Calculated properties

Crystal  Symmetry  Case  Functional  Remark  Result
Sr$_2$MnPd$_4$As$_3$  P$\bar{4}$m2, No. 115  -  r²SCAN  -  mean Bader basin volume V$_{Bader}$ of Sr 18.1 Å^3; mean Bader basin volume V$_{Bader}$ of Mn 14.4 Å^3; mean Bader basin volume V$_{Bader}$ of Pd 20.9 Å^3; mean Bader basin volume V$_{Bader}$ of As 21.4 Å^3
ramsdellite TiO2  Pnma  (100) surface, ending in O over Ti  r²SCAN  -  out-of-plane displacement of outer oxygen atoms (positive away from the slab centre) -0.01 Å
Mg$_3$TaRh$_4$  R$\bar{3}$m, No. 166  -  r²SCAN  -  unscreened plasma frequency 3.91 eV; r.m.s. Fermi speed 5.79 ×10⁵ m/s; bulk resistivity × electron mean free path 19.6 ×10⁻¹⁶ Ω m²; ω$_p$,min 3.55 eV; highest plasma frequency ω$_p$ in any direction 4.08 eV; product of bulk resistivity and mean free path (ρ$_{0λ}$) along the optimal axis 18.1 ×10⁻¹⁶ Ω m²
Os$_2$Ge$_3$  Pbcn, No. 60  -  r²SCAN  -  shear modulus 112 GPa; Young's modulus of elasticity 286 GPa
ordered Cd$_{0.25}$Zn$_{0.75}$O  R$\bar{3}$m, No. 166  -  PET-OMat-S (machine-learned potential)  -  lowest q = 0 optical phonon frequency ν$_{opt}$ (minus sign if imaginary) 72.70 cm^-1
NbNi$_2$Rh  P4/mmm, No. 123  -  r²SCAN  -  Nb–Rh nearest-neighbor distance 2.61 Å; shortest Ni–Ni distance 2.61 Å
Y$_3$Rh$_3$Ga$_8$  Immm, No. 71  -  r²SCAN  -  ΔE$_f$ -0.78 eV/atom
BiThNSe$_2$  P4/nmm, No. 129  temperature: 300  Boltzmann equation in PET-MAD, on a structure that the potential relaxed and DFT didn't  -  direction-averaged lattice thermal conductivity at 300 K from the phonon BTE with a machine-learning interatomic potential 3.47 W/m-K; κ$_L$ along the highest-κ$_L$ direction (BTE, MLIP, 300 K) 4.92 W/m-K; lattice thermal conductivity along the least conductive direction at 300 K (BTE, machine-learned potential) 0.57 W/m-K; lattice thermal conductivity anisotropy ratio κ$_{max}$/κ$_{min}$ at 300 K (BTE, machine-learned potential) 8.64; mean phonon thermal conductivity κ$_{ph}$ at 300 K for isotopically pure material (Boltzmann transport, machine-learned force field) 3.50 W/m-K; average phonon linewidth as a percentage of frequency at 300 K from a BTE calculation with a machine learning potential (MLP) 3.19 %
Li$_2$MgW$_2$O$_8$  P$\bar{1}$, No. 2  -  r2SCAN+SOC  -  magnitude of the valence-band spin splitting 0.00 meV; spin-splitting parameter α of the valence band 0.00 eV Å; spin splitting of the conduction band 0.00 meV; spin-splitting parameter α of the conduction band 0.00 eV Å
Zr2Pt2AlBi  I-42d  -  optB88-vdW  -  electron effective mass 0.74 m0
KHgS  C2/m, No. 12  (0 0 1) slab, 7.1-Å-thick slab  PBE0@PBE  -  VBM depth below vacuum 3.89 eV
Si-Sr-Zr-Al-O glass (cation ratio Si:Sr:Zr:Al = 57:22:15:6)  -  -  r2SCAN+rVV10  a learned potential made the glass  harmonic c$_V$ at 500 K 0.721 J/(g K); harmonic c$_V$ at 600 K 0.759 J/(g K)
AgAuSn$_8$  C222, No. 21  -  PET-OMat-S (machine-learned potential)  -  lowest q = 0 optical phonon frequency ν$_{opt}$ (minus sign if imaginary) 20.71 cm^-1
CuAl$_4$  I4/m, No. 87  -  r²SCAN  -  compression modulus 103 GPa
Ga0.875Cu0.125N  P63mc  random alloy  r²SCAN  -  mean abs. μ$_{spin}$ in Cu spheres 0.56 μB; mean abs. μ$_{spin}$ in N spheres 0.09 μB
AuSn$_3$Te$_2$  I4/mmm, No. 139  -  r2SCAN+rVV10  -  R(450 nm) 73 %; R(550 nm) 71 %; R(633 nm) 66 %; R(650 nm) 66 %
HfNb$_3$V$_8$  P3m1, No. 156  -  r²SCAN  -  cell volume per atom 15.3 Å³/atom
W$_{12}$FeAl  Cmmm, No. 65  -  r²SCAN  -  density ρ 17.46 g/cm^3; formation energy ΔE$_{cp}$ relative to the most competing phases 54 meV atom⁻¹; atomisation energy per atom 7.40 eV/atom; Fermi-level density of states 0.40 per eV per atom
V$_2$Zn$_2$Ga  Cmcm, No. 63  -  r²SCAN  The state that began with all its spins parallel has lost its moments, and lies 20 meV per spin above this order in r2SCAN, which is far less than parallel spins do in the model. So its spins don't follow the model, and none of these values can be relied on  antiferromagnetic transition temperature 525 K; magnetic ordering temperature in the mean-field approximation 990 K; Weiss constant θ -1630 K; energy span of the magnon dispersion 479 meV; maximum spin-wave velocity 110 km/s
Au3Sb  Pm-3m  -  HSE06  -  calculated E$_{gap}$ with SO coupling 0.00 eV
BaPd$_6$In$_4$  P$\bar{6}$m2, No. 187  -  r²SCAN  -  Pd–In nearest-neighbor distance 2.70 Å; Ba–In nearest-neighbor distance 3.43 Å
K$_3$Pu$_3$VS$_8$  R$\bar{3}$m, No. 166  -  r2SCAN+rVV10  -  saturation magnetic polarisation J$_s$ 0.47 T; spin polarization at the Fermi level 100 %
Sr$_3$B$_2$S$_6$  C2/c, No. 15  point defect Be$_{B}$  r2SCAN with HSE06 band edges  -  no. of unpaired e⁻ (charge +1) 0.00; no. of unpaired e⁻ (charge 0) 1; no. of unpaired e⁻ (charge -1) 0.00
ordered AgInSe$_{1.5}$S$_{0.5}$  C2, No. 5  -  HSE06+SOC  -  undoped Seebeck coefficient at 600 K in the density-of-states scattering model -972 uV/K; undoped Seebeck coefficient at 900 K in the density-of-states scattering model -646 uV/K
(NH$_4$)$_2$H$_2$P$_2$O$_6$  Pccn, No. 56  -  r2SCAN+rVV10  -  electron effective mass along the c axis 0.77 m0; effective mass of electrons along the crystallographic b axis 0.80 m0; a-axis electron effective mass 1.8 m0
Sr$_3$Rh$_2$Zn$_9$  Immm, No. 71  -  r²SCAN  -  partial DOS of Sr 4d states at E$_F$ per eV and Sr atom 0.59; partial DOS of Rh 4d states at E$_F$ per eV and Rh atom 0.54; partial DOS of Zn 3d states at E$_F$ per eV and Zn atom 0.008
BaPtSi  P2$_1$3, No. 198  lattice parameters set to BaRhSi values  OFR2  -  electronic density of states near the Fermi level (within about 0.4 eV) 0.293 states/eV per atom
Zr$_5$Pb$_3$Se  P6$_3$/mcm, No. 193  (0001) slab, a half layer of Zr$_2$Se termination above Zr$_3$Pb$_3$  r²SCAN  -  vacuum work function 3.52 eV
Pb$_3$MgNb$_2$O$_9$  Cm, No. 8  -  r²SCAN  -  Nb–O nearest-neighbor distance 1.84 Å; Mg–O nearest-neighbor distance 2.03 Å; Pb–O nearest-neighbor distance 2.36 Å
Au$_{11}$In$_9$  C2/m, No. 12  -  r²SCAN  -  cell volume per atom 21.0 Å³/atom
CsHBrF  Pm, No. 6  -  r2SCAN+rVV10  -  n(F 2p) per atom summed over filled states 5.6; occupied F 2p band center relative to the valence band maximum -4.93 eV
CaAlGa2  Cmcm  -  PBEsol  -  ΔE$_f$ -0.37 eV/atom